First-principles data

Crystal, Symmetry, Functional, Logarithmic volume derivative of the magnetic moment, Bulk modulus (K) [GPa]
tetragonal Ti₄Co₅Cu, P4/mmm, DFT (r2SCAN), 1.93, 163
cubic NbFeIrZn, F4̄3m, DFT (r2SCAN), 1.40, 196